First-principles data

Al7Mg4YC8 (P1) / r2SCANh / volume of the unit cell (Z = 1): 239.2 Å³
ZnLi2S2 (P-4m2) / r2SCAN+rVV10 / unit cell volume: 87.55 Å³ / number of formula units Z: 1